formula, space group, system, theory, result, expt.
CuK3O2, P42/mnm, -, r²SCAN, calculated density 2.81 g cm⁻³; energy relative to competing phases 9 meV/atom; cohesive energy 3.21 eV atom⁻¹, -
Re3Se4Cl, P-1, -, r2SCAN+rVV10, calculated density 8.49 g cm⁻³; energy relative to competing phases -35 meV/atom; cohesive energy 5.09 eV atom⁻¹, -
Li3Au2I5, C222, -, r2SCAN+rVV10, calculated density 5.34 g cm⁻³; energy relative to competing phases 33 meV/atom; cohesive energy 2.78 eV atom⁻¹, -
Mn3CsO6, Cm, -, r2SCAN+U, calculated density 4.17 g cm⁻³, -
GaSb, -, -1% [001] uniaxial strain, GGA-PBEsol, calculated density 5.599 g cm⁻³; mean nearest-neighbour distance 2.642 Å; smallest first-neighbour distance of gallium 2.642 Å; maximum distance from Ga to its first-shell neighbors 2.642 Å; mean ε_trans 0.330 %, "unstrained GaSb (F-43m): density = 5.6137 g/cm³ (single crystal, 298 K)"
Nb3ScB8, P6/mmm, -, r²SCAN, calculated density 6.09 g cm⁻³; cohesive energy 6.94 eV atom⁻¹; N(EF) 0.25 per eV per atom, -
CsAlO4H4, P4/n, -, GGA-PBE, calculated density 2.77 g cm⁻³; energy relative to competing phases -3 meV/atom; cohesive energy 4.22 eV atom⁻¹, -
LiSiB6, Immm, -, GGA-PBE, calculated density 2.27 g cm⁻³; energy relative to competing phases 40 meV/atom; cohesive energy 5.62 eV atom⁻¹, -
SrLiSb, Pnma, -, GGA-PBE, calculated density 4.33 g cm⁻³; energy relative to competing phases -80 meV/atom; cohesive energy 2.94 eV atom⁻¹, -
Hf2ScB2O, Cmmm, -, GGA-PBE, calculated density 9.65 g cm⁻³; energy relative to competing phases 80 meV/atom; cohesive energy 6.84 eV atom⁻¹; N(EF) 0.22 per eV per atom, -
TiBeBa2O5, Imm2, -, r²SCAN, calculated density 5.75 g cm⁻³; energy relative to competing phases 119 meV/atom; cohesive energy 6.07 eV atom⁻¹, -
La3SiCl3, Pm-3m, spin polarization neglected, r²SCAN, calculated density 4.33 g cm⁻³; cohesive energy 4.84 eV atom⁻¹; N(EF) 0.415 per eV per atom, -
Ta2RhSe5, Cmcm, -, GGA-PBE, calculated density 7.14 g cm⁻³; energy relative to competing phases 13 meV/atom; cohesive energy 5.12 eV atom⁻¹; N(EF) 0.40 per eV per atom, -
Cu3LiO2, Ibam, -, r²SCAN, calculated density 5.81 g cm⁻³; cohesive energy 4.06 eV atom⁻¹, -
PtScAs, F-43m, spin polarization neglected, r²SCAN, calculated density 9.08 g cm⁻³; cohesive energy 5.45 eV atom⁻¹; N(EF) 0.00 per eV per atom, -
CaOHBr, P63mc, -, r2SCAN+rVV10, calculated density 3.35 g cm⁻³; energy relative to competing phases -66 meV/atom; cohesive energy 4.42 eV atom⁻¹, -
HfMnO3, Pna21, -, r2SCAN+U, calculated density 7.96 g cm⁻³; energy relative to competing phases 37 meV/atom, -
MnAs2O4, I-4, -, r2SCAN+U, calculated density 3.34 g cm⁻³; energy relative to competing phases 77 meV/atom, -
Zn5Mg2Ge4TeO18, P3, -, GGA-PBEsol, calculated density 5.89 g cm⁻³, -
AlNi2Si, Fm-3m, -, r²SCAN, calculated density 6.42 g cm⁻³; energy relative to competing phases 45 meV/atom; cohesive energy 4.93 eV atom⁻¹; N(EF) 0.28 per eV per atom, -
PtTeSe, P3m1, -, r2SCAN+D3, calculated density 9.88 g cm⁻³; energy relative to competing phases 14 meV/atom; N(EF) 0.30 per eV per atom, -
Ga2Ti, P6/mmm, -, GGA-PBEsol, calculated density 6.791 g cm⁻³; mean nearest-neighbour distance 2.592 Å; cell parameter a 4.259 Å; lattice parameter c 2.915 Å; avg. NN distance at the Ga site (3 neighbors) 2.459 Å, -
xenotime YPO4, -, -, GGA-PBEsol, calculated density 4.292 g cm⁻³; mean nearest-neighbour distance 1.673 Å; cell parameter a 6.883 Å; lattice parameter c 6.006 Å; average distance d_avg from Y to the 8 nearest atoms 2.332 Å, "density = 4.307 g/cm³ (xenotime (zircon type), 299 K, X-ray diffraction), a = 6.885, c = 5.982 Å"
Co3PdGeSi3, R3, -, GGA-PBE, calculated density 7.528 g cm⁻³; mean nearest-neighbour distance 2.359 Å; cell parameter a 6.448 Å; lattice parameter c 8.088 Å; avg. NN distance at the Pd site (13 neighbors) 2.650 Å, -
baddeleyite-type TaON, -, -, r2SCAN+D4, calculated density 11.01 g cm⁻³, -
Cu3O4, P21/c, -, r2SCAN+rVV10, calculated density 6.09 g cm⁻³; cohesive energy 4.11 eV atom⁻¹; N(EF) 0.337 per eV per atom, -
FeMn2O4, C2/c, -, r²SCAN, calculated density 4.99 g cm⁻³, -
cubic CeO2, -, "biaxial ε∥ = +1.5%, (001) plane", r²SCAN, calculated density 6.971 g cm⁻³; mean nearest-neighbour distance 2.370 Å; smallest first-neighbour distance of oxygen 2.370 Å; maximum distance from O to its first-shell neighbors 2.370 Å; relative change in the (001) interplanar spacing -0.847 %, "unstrained CeO2 (fluorite, Fm-3m): density = 7.216 g/cm³ (299 K, X-ray density)"
PtRhGe, Pnma, -, r²SCAN, calculated density 12.93 g cm⁻³; energy relative to competing phases -58 meV/atom; cohesive energy 5.51 eV atom⁻¹; N(EF) 0.35 per eV per atom, -
Zn6Ge3Se5S7, P2221, -, r²SCAN, calculated density 4.38 g cm⁻³; energy relative to competing phases 15 meV/atom; cohesive energy 3.25 eV atom⁻¹, -
PuUSe5, P42mc, -, r²SCAN, calculated density 8.95 g cm⁻³; cohesive energy 4.45 eV atom⁻¹, -
Rh2GdSiB, I4mm, -, GGA-PBE, calculated density 8.94 g cm⁻³; energy relative to competing phases 59 meV/atom; cohesive energy 6.04 eV atom⁻¹; N(EF) 0.36 per eV per atom, -